{"compound": "LaCuP₂", "space_group": "P4/nmm, tetragonal", "method": "DFT-r2SCAN", "wavelength at the reflectance minimum [nm]": 520, "R at the reflectance dip [%]": 37}
{"compound": "La₃Ni₂Cu₉", "space_group": "Immm, orthorhombic", "method": "DFT-r2SCAN", "ε_2^inter(3 eV)": 12, "ε_2^inter(5 eV)": 6.1}
{"compound": "VNi", "space_group": "P4/mmm, tetragonal", "method": "PET-OMat-S (machine-learned potential)", "bulk elastic modulus [GPa]": 193}
{"compound": "CuBO₃", "space_group": "R3̄c, rhombohedral", "method": "r2SCAN+U", "maximum altermagnetic spin splitting [eV]": 0.30, "average AM spin splitting [eV]": 0.047, "altermagnetic (AM) stabilisation energy ΔE = min(E_non-AM) − min(E_AM) [meV per magnetic atom]": 59.2}
{"compound": "YAgCuSn", "space_group": "F4̄3m, cubic", "method": "WC", "average volume per atom [Å3/atom]": 19.2}
{"compound": "CaMn₅Cl₁₂", "space_group": "C2/m, monoclinic", "method": "r2SCAN+U+rVV10", "average volume per atom [Å3/atom]": 23.6}
{"compound": "zinc dinitrate", "space_group": "Pa3̄, cubic", "method": "DFT-r2SCAN", "electron density-of-states effective mass [m_0]": 29, "N_c at 300 K [cm⁻³]": 3.8e+21, "CB1–CB2 separation [eV]": 0.00, "effective mass (holes) [m_0]": 4.6, "valence band DOS mass [m_0]": 8.4, "N_V (300 K) [cm⁻³]": 6.1e+20}
{"compound": "Zr4Tl2S", "space_group": "C2/m", "system": "(31-1) surface", "method": "the study of adsorption in HSE06 (starting from r2SCAN's structures)", "HSE06 adsorption energy of H [eV]": -1.21}